Computed values

According to HSE, Fr<sub>2</sub>CdH<sub>4</sub> (I4/mmm, #139) (under +5.4% shear between [001] and [110]) (remark: doubtful: two programs disagree under PBEsol) has a lowest Γ-point phonon frequency excluding acoustic modes (imaginary reported as negative) of -187.1 cm^-1.
According to r2SCAN with spin–orbit coupling, Rb<sub>2</sub>MgSnS<sub>4</sub> (I-4, #82) has a spin splitting ΔE<sub>VB</sub> of 0.00 meV and an energy separation of the spin-split conduction bands of 0.00 meV.
At the r²SCAN level, BaGdB<sub>3</sub>C<sub>3</sub>F (Cmce, #64) shows a bulk modulus B of 138 GPa.
According to r2SCAN with HSE06 band edges, manganese on the indium site in cubic spinel AgIn<sub>5</sub>S<sub>8</sub> (F-43m, #216) (16e Wyckoff site, (x, y, z) = (0.63, 0.63, 0.63)) has an ε(0/+1) − E<sub>v</sub> of 0.73 eV and an E<sub>c</sub> − ε(0/+1) of 0.22 eV.
According to r²SCAN, PtAu<sub>2</sub> (I4/mmm, #139) has a reflectivity at 450 nm of 57 %, a reflectivity at 550 nm of 61 %, a reflectivity at 633 nm of 65 % and a reflectivity at 650 nm of 66 %.
According to r²SCAN, Hf<sub>4</sub>Fe<sub>2</sub>Ga<sub>5</sub> (P2/m, #10) has an average QTAIM atomic volume of Hf of 14.8 Å3, an average QTAIM atomic volume of Fe of 15.5 Å3 and an average QTAIM atomic volume of Ga of 19.5 Å3.
According to r²SCAN, Sc<sub>2</sub>C<sub>3</sub>N<sub>6</sub> (C2/m, #12) has an a-axis length of 13.62 Å, a cell length b of 3.508 Å and a c-axis length of 5.062 Å.
According to r²SCAN, Y<sub>4</sub>RuIn (F-43m, #216) has a C<sub>abs</sub>/V of a small sphere in water (400–700 nm) of 15 μm²/μm³ and a C<sub>abs</sub>/V of a small sphere in water (700–1350 nm) of 5.4 μm²/μm³.
According to r2SCAN with spin–orbit coupling, negative charge carriers (e⁻) in Pb<sub>2</sub>(C<sub>2</sub>O<sub>4</sub>)Cl<sub>2</sub> (C2/m, #12) has a thermoelectric power at 900 K and a carrier density of 1e+18 cm⁻³ of -785 μV K⁻¹, a thermoelectric power at 900 K and a carrier density of 1e+19 cm⁻³ of -587 μV K⁻¹, a thermoelectric power at 900 K and a carrier density of 1e+20 cm⁻³ of -388 μV K⁻¹ and a thermoelectric power at 900 K and a carrier density of 1e+21 cm⁻³ of -188 μV K⁻¹.
According to r2SCAN+rVV10, Sr<sub>2</sub>ZnBiN (P2<sub>1</sub>/m, #11) has a ΔE<sub>hull</sub> of 0.0 meV atom⁻¹, a cohesion energy of 3.44 eV atom⁻¹, a crystallographic density D<sub>x</sub> of 6.05 g cm⁻³ and a heat of formation with spin-orbit effects included of -0.841 eV atom⁻¹.
At the r²SCAN level, Pb<sub>2</sub>UO<sub>5</sub> (C2/c, #15) shows a mean net atomic charge of Pb from Bader analysis of 1.43 e, a mean net atomic charge of U from Bader analysis of 2.97 e and a mean net atomic charge of O from Bader analysis of -1.16 e.
At the GGA-PBEsol level, SrMn<sub>2</sub>P<sub>2</sub> (Fmmm, #69) shows a DOS within ~0.4 eV of E<sub>F</sub> of 0.709 states/eV per atom, a near-E<sub>F</sub> spin polarization of -33.13 %, a largest normal-mode wavenumber at the simulation cell's Brillouin-zone center of 402.6 cm^-1 and a maximum spin magnetic moment on a single atom of 1.384 Bohr magnetons.
According to r2SCAN+rVV10 with HSE06 band edges, carbon on the antimony site in ordered AlSb<sub>0.5</sub>As<sub>0.5</sub> (P-4m2, #115) (in the growth environment that most promotes this defect) has a formation energy with the Fermi level at midgap of 1.13 eV.
At the HSE06 with spin–orbit coupling level, holes in HfPdSi (Pnma) shows a thermoelectric power at 300 K and a carrier density of 1e+18 cm⁻³ of 3 μV K⁻¹, a thermoelectric power at 300 K and a carrier density of 1e+19 cm⁻³ of 4 μV K⁻¹, a thermoelectric power at 300 K and a carrier density of 1e+20 cm⁻³ of 16 μV K⁻¹ and a thermoelectric power at 300 K and a carrier density of 1e+21 cm⁻³ of 41 μV K⁻¹.
According to PET-OMat-S (machine-learned potential), Zr2Ta2NbCo (C2/m) has a mean atomic volume of 18.8 Å³/atom.
At the RPA+ on r2SCAN's orbitals level, migration of the P<sub>As</sub>–V<sub>As</sub> pair in zincblende gallium arsenide (q=+1) (remark: this method missed its lab check) shows a three-dimensional diffusion barrier of 2.57 eV.
At the PET-MAD-S 1.6 (machine-learned potential) level, ordered Ti<sub>0.5</sub>Zr<sub>0.5</sub>SnP (P4mm, #99) (remark: without LO-TO splitting) shows a highest-frequency Γ mode without LO–TO splitting of 299 cm^-1.
At the r2SCAN+rVV10 level, Ga<sub>3</sub>Bi<sub>5</sub> (P2/m, #10) shows a crystallographic density D<sub>x</sub> of 8.97 g cm⁻³, a formation energy ΔE<sub>cp</sub> relative to the most competing phases of 15 meV atom⁻¹, a cohesion energy of 2.71 eV atom⁻¹ and a total density of states (TDOS) at E<sub>F</sub> of 0.24 per eV per atom.
According to HSE, osmium on the hafnium site in Hf<sub>18.18</sub>Si<sub>18.18</sub>N<sub>18.18</sub>O<sub>45.45</sub> glass (arithmetic mean over sites) (remark: this method missed its lab check in oxides; a learned potential made the glass) has a vertical (Franck–Condon) -2 → -1 transition level above the VBM of 2.01 eV and a vertical defect level below E<sub>c</sub>, charge state -2 to -1 of 2.38 eV.
At the GGA-PBEsol level, La5Si (Cmmm) (remark: without LO-TO splitting) shows a highest-frequency Γ mode without LO–TO splitting of 172 cm^-1.
At the r2SCAN+rVV10 level, 62.6SnO<sub>2</sub>·25.7SiO<sub>2</sub>·11.7In<sub>2</sub>O<sub>3</sub> glass (remark: a learned potential made the glass) shows a mean Born effective charge (BEC) on indium atoms of 3.36 e, a mean Born effective charge (BEC) on oxygen atoms of -1.97 e, a mean Born effective charge (BEC) on silicon atoms of 3.40 e and a mean Born effective charge (BEC) on tin atoms of 4.02 e.
At the r2SCAN+rVV10 level, La<sub>2</sub>ZnNiS<sub>5</sub> (Pnma, #62) shows a ΔH<sub>f</sub> of -1.68 eV atom⁻¹.
At the r²SCAN level, NbRhZn (Imm2, #44) shows a mean atomic volume of 15.0 Å³/atom.
According to r²SCAN, FeCo<sub>3</sub> (Immm, #71) has a bulk modulus B of 202 GPa.
According to r²SCAN, zinc on the gallium site in ScIrGa (Pnma, #62) (1 out of 8) has a substitution energy E<sub>sub</sub> of 0.69 eV.
At the r²SCAN level, Na<sub>2</sub>Ca<sub>2</sub>(CO<sub>3</sub>)<sub>3</sub> (Amm2, #38) (absolute temperature 300 K) shows a κ<sub>L</sub> along b in a single 100 nm grain of 1.6 W m-1 K-1 and an intragranular κ<sub>lat</sub> along the c axis (grain size 100 nm) of 1.3 W m-1 K-1.
At the r²SCAN level, RhPtZnGa (F-43m, #216) shows an average QTAIM atomic volume of Rh of 16.0 Å3, an average QTAIM atomic volume of Pt of 18.7 Å3, an average QTAIM atomic volume of Zn of 10.0 Å3 and an average QTAIM atomic volume of Ga of 10.6 Å3.
According to r2SCAN+U, FeAl<sub>2</sub>TeO<sub>8</sub> (Cmmm, #65) (absolute temperature 300 K) has a Λ<sub>median</sub> of heat-carrying phonons of 84 nm, a median heat-carrier speed of 4.6 km/s and a median phonon lifetime (heat-carrying modes) of 15 ps.
According to r²SCAN, Sr<sub>2</sub>AuZn<sub>4</sub>Sn<sub>3</sub> (P-4m2, #115) has an average QTAIM atomic volume of Sr of 20.0 Å3, an average QTAIM atomic volume of Au of 27.8 Å3, an average QTAIM atomic volume of Zn of 18.5 Å3 and an average QTAIM atomic volume of Sn of 29.8 Å3.
Experimentally, Nb2GeC (P63/mmc) has a density of 7.7 g/cm³ (theoretical density from lattice parameters). According to r²SCAN, niobium germanium carbide MAX phase (without spin polarization) has a crystallographic density D<sub>x</sub> of 7.82 g cm⁻³, a cohesion energy of 6.69 eV atom⁻¹ and a total density of states (TDOS) at E<sub>F</sub> of 0.326 per eV per atom.
According to r2SCAN with HSE06 band edges, nitrogen on the sulfur site in paracostibite (cobalt antimony sulfide) (in the growth environment that most promotes this defect) has a formation energy with the Fermi level at midgap of 3.55 eV.
According to r2SCAN+D3(BJ)-ATM, a ScSeS(100) slab (P2<sub>1</sub>, #4) (7.4 Å slab) (remark: doubtful: the cells may differ in a second way, such as a distortion that only some of them made, so their differences needn't come from the stated change) has a theoretical bandgap of 1.46 eV.